Simulation summary

- GaIn4N5 (P4_2/mnm), gap: G0W0, wavelength: 193, period: 100, width: 30, height: 150: r²SCAN+rVV10 with the gap of G0W0@r²SCAN, with independent particles film n at 193 nm 2.20, film k at 193 nm 1.14
- BiHgSb (Cm), gap: HSE06, wavelength: 193, period: 100, width: 30, height: 150: PBEsol, with independent particles film n at 193 nm 0.90, film k at 193 nm 1.77